Rh3IrIn4 (space group P4/mmm)
functional: r²SCAN
mean Bader charge on rhodium atoms: -0.68 e
mean Bader charge on iridium atoms: -0.93 e
mean Bader charge on indium atoms: 0.75 e